Computed values

When rhombohedral TlCsO$_2$ (R$\bar{3}$m) is calculated with DFT-r2SCAN, the bulk modulus is 80 GPa. We ran DFT-HSE06 on Zr6CN5 (P-3m1) (on the lattice of Ti6CN5) and found that its density of states within about 0.4 eV of the Fermi level is 0.211 states/eV per atom. When tetragonal GaAg$_2$Mg (P4/mmm) is calculated with DFT-r2SCAN, the interband ε2 (3 eV) is 11 and the interband ε2 (5 eV) is 2.5. We ran r²SCAN+rVV10 on non-crystalline Hf–Lu–O (28.5 at.% Hf, 5.8 at.% Lu and 65.7 at.% O) (remark: a learned potential made the glass) and found that its Cahill-Pohl minimum thermal conductivity at 300 K is 0.88 W/(m K), its Cahill-Pohl minimum thermal conductivity at high temperature is 0.97 W/(m K), its longitudinal speed of sound is 4.66 km/s and its transverse speed of sound is 2.42 km/s.